r2SCAN predicts that rock salt lanthanum arsenide has a conventional cell volume (8 atoms) of 238.0 Å³ and a volume per atom of 29.75 Å³.
PBEsol gives InAuO in Cmme a unit cell volume of 236.4 Å³ and a number of formula units Z of 4.
PET-OMAD-S (machine-learned potential) predicts that the strontium copper oxide SrCu2O2 in I4_1/amd has a unit-cell volume (20 atoms) of 284.9 Å³.
r2SCAN gives ordered BaSr0.5Ca3.5Mg in I4mm a volume of the unit cell (24 atoms) of 1052 Å³.
PBEsol gives the iridium osmium oxide IrOs2O6 in P4_2/mnm a unit cell volume (18 atoms) of 189.5 Å³.
r2SCAN predicts that Ba2BiTaO6 in P4/mmm has a cell volume V of 158.5 Å³, a number of atoms in the cell of 10 and a volume per atom of 15.85 Å³.
LDA predicts that iron platinum (FePt) in P4/nmm has a cell volume (Z = 2) of 52.16 Å³.
SevenNet-0 (machine-learned potential) predicts that CaRhO6Br in P312 has a cell volume (Z = 1) of 119.3 Å³.
HSEsol gives Mg3ZnZr4Rh4 in I4mm a volume of the unit cell of 410.2 Å³, a number of atoms in the cell of 24 and a volume per atom of 17.09 Å³.
r2SCAN gives the Cs-Rb-Ni-Bi compound CsRbNiBi2 in Cmcm a volume of the unit cell (Z = 4) of 754.7 Å³.
r2SCAN+rVV10 predicts that TlCuHf2Se5 in Cmcm has a unit cell volume (Z = 4) of 883.1 Å³.
MACE-MPA-0 (machine-learned potential) gives ScAlIn2O6 in R3 a volume of the unit cell (hexagonal axes, 30 atoms) of 349.9 Å³.
PBEsol gives rock salt vanadium monohydride in Fm-3m a unit cell volume of 59.36 Å³ and a number of atoms in the cell of 8.
r2SCAN gives the Ta-Co-Ni-Pt compound TaCoNiPt in Pmmm a unit cell volume of 52.80 Å³ and a number of formula units Z of 1.
r2SCAN predicts that InGa2AlSb4 in R3m has a unit cell volume (hexagonal axes) of 733.3 Å³ and a number of formula units Z of 3.
PBEsol gives CaInGeH in P3m1 a volume of the unit cell (4 atoms) of 78.37 Å³ and a volume per atom of 19.59 Å³.
OFR2 predicts that Zn2SbTe in Amm2 has a cell volume V of 181.5 Å³ and a number of atoms in the cell of 8.
MACE-MPA-0 (machine-learned potential) predicts that Cu2YGaS4 in I-4 has a volume of the unit cell of 341.5 Å³, a number of formula units Z of 2 and a volume per atom of 21.34 Å³.
r2SCAN gives Cs4KCuO2Se in P4/mmm a unit-cell volume (Z = 1) of 309.8 Å³ and a volume per atom of 34.42 Å³.
PBEsol predicts that orthorhombic lanthanum tantalate has a unit cell volume of 324.2 Å³, a number of atoms in the cell of 24 and a volume per atom of 13.51 Å³.
SevenNet-l3i5 (machine-learned potential) predicts that Ti3NbCo8 in R3m has a cell volume V (hexagonal axes, 36 atoms) of 445.3 Å³ and a volume per atom of 12.37 Å³.
PET-OMat-S (machine-learned potential) gives the Ta-V-Cr-Mn compound Ta2V2CrMn in P4mm a unit-cell volume (6 atoms) of 85.45 Å³.
PET-MAD-S 1.6 (machine-learned potential) predicts that the Ca-Mg-Ga compound Ca2MgGa3 in R-3m has a unit cell volume (hexagonal axes) of 395.3 Å³ and a number of formula units Z of 3.
rev-vdW-DF2 gives α-SrSiO3 in C2/c a unit-cell volume (60 atoms) of 898.2 Å³.